First-principles data

* LuGa2AlS6 (R3): optB88-vdW conventional cell volume (hexagonal axes) 611.4 Å³, number of formula units Z 3, volume per atom 20.38 Å³
* InBr2 (C2/m): HSE06+D3 volume of the unit cell 444.4 Å³, number of atoms in the cell 12
* dolomite (CaMgC2O6): r2SCAN volume of the unit cell (hexagonal axes, Z = 3) 319.2 Å³
* C54 TiSi2 (Fddd): vdW-DF3-opt1 conventional cell volume 336.5 Å³, number of formula units Z 8, volume per atom 14.02 Å³
* ZrRhPtIn (I-4m2): r2SCAN cell volume V 138.2 Å³, number of formula units Z 2
* Lu3TlRb2O6 (C2/m): r2SCAN cell volume 389.5 Å³, number of formula units Z 2, volume per atom 16.23 Å³
* Al2SrS4 (I422): PET-MAD-S 1.6 (machine-learned potential) unit cell volume 330.5 Å³, number of formula units Z 2
* CdSb (Pbca): LAK unit-cell volume 513.0 Å³, number of atoms in the cell 16